Simulation summary

Crystal	Space group	Theory	Refractive index at long wavelengths	Electronic permittivity	Refractive index at 589 nm	Birefringence at long wavelengths	Birefringence at 589 nm	Onset of direct absorption at 1 per μm [eV]
triclinic LiIn2TiCl6	#2	r2SCAN+U shifted to the HSE06 gap	2.02	4.07	2.09	0.044	0.054	3.32
monoclinic Ba4U3O10	#5	r2SCAN+U shifted to the HSE06 gap	2.09	4.35	2.30	0.006	0.121	2.10